| Compound | Symmetry | Method | Remark | Result |
|---|---|---|---|---|
| NaCrTe2 | No. 166 | LDA | other calculations of this phase find no net moment | total spin moment 3.01 μB/formula unit |
| NiIn4C2 | No. 147 | r2SCAN | - | net magnetic moment per f.u. 0.00 Bohr magnetons |
| KSc(SO4)2 | C2/m | r2SCAN+rVV10 | - | magnetic moment per formula unit 0.00 μB |
| DyIrCuGe2 | P4/nmm | PBE | 4f moments left out | total magnetic moment 0.00 μB per formula unit |
| BaFeTe3 | No. 63 | r2SCAN | - | net magnetic moment 0.00 μB/formula unit |
| Ca3Au4Cd | No. 229 | r2SCAN | - | total spin moment per formula unit 0.00 μB |
| BaCo2PAs | I4mm | PBEsol | - | magnetic moment 0.57 μB/formula unit |
| Sb4PSe7 | No. 164 | rev-vdW-DF2 | - | net magnetic moment 0.00 μB per formula unit |
| TlBiCl6 | No. 5 | optB86b-vdW | - | magnetic moment 0.00 μB/formula unit |
| UCoC2 | No. 129 | r2SCAN | - | total magnetic moment per formula unit 0.00 μB |
| KLaMnO4 | No. 129 | PBE+U | another spin order may be lower | net magnetic moment per f.u. 3.00 Bohr magnetons |
| Mn7SbO12 | No. 8 | r2SCAN | another spin order may be lower | net moment 27.98 μB/formula unit |
| CrPS | No. 31 | r2SCAN+rVV10 | - | magnetic moment 3.0 μB/formula unit |
| Hf2ON2 | No. 1 | HSE06 | - | net magnetic moment 0.00 μB/formula unit |
| CrBe2C2 | P63/mmc | r2SCAN | - | magnetic moment 0.00 μB/formula unit |
| MnCo2Pd | No. 99 | LDA (VWN) | another spin order may be lower | total magnetic moment 7.24 μB per formula unit |
| MnCo2Zn4 | No. 166 | LDA+SOC | another spin order may be lower | magnetic moment 3.92 μB/formula unit |
| KBa11Ru4H24O3F | P4/m | r2SCAN | - | total magnetization 0.00 μB per formula unit |
| La8Ti7SnRuSb7O48 | No. 149 | r2SCAN | the magnetic order is undecided | net moment per formula unit 3.00 μB |
| Mn3Ir | No. 223 | PBEsol | not the ground state | magnetic moment per formula unit 3.17 μB |
| ferberite (FeWO4) | P2/c | HSE06 | in its own antiferromagnetic order | net magnetic moment per f.u. 0.00 Bohr magnetons |
| corundum-type divanadium trioxide | No. 167 | TM | other calculations of this phase find no net moment | net moment per formula unit 4.0 μB |
| scandium(III) phosphate (ScPO4) | No. 88 | r2SCAN | - | total spin moment per formula unit 0.00 μB |
| EuBi3O4Cl4 | No. 25 | r2SCAN+rVV10 | the magnetic order is undecided | net moment 6.0 μB/formula unit |
| titanium(II) telluride (TiTe) | No. 194 | r2SCAN | the magnetic order is undecided | net moment 0.00 μB/formula unit |
| TiWCN | No. 38 | PBEsol | - | net magnetic moment 0.19 μB per formula unit |
| ZrNbHgC | No. 164 | r2SCAN | - | magnetic moment per formula unit 0.00 μB |
| MgZrTe3 | R-3 | r2SCAN+rVV10 | - | net magnetic moment per f.u. 0.00 Bohr magnetons |
| strontium manganese trioxide (SrMnO3) | No. 167 | WC | not the ground state | total magnetization 3.00 μB per formula unit |
| Tb2TeS2 | No. 71 | r2SCAN+rVV10 | 4f moments left out | total magnetic moment 0.00 μB/formula unit |
| Mn3OF5 | No. 2 | PBEsol | not the ground state | net magnetic moment 14.00 μB per formula unit |
| Co2Pt3Cu2 | No. 160 | PBEsol | doubtful; another spin order may be lower | magnetic moment 0.50 μB per formula unit |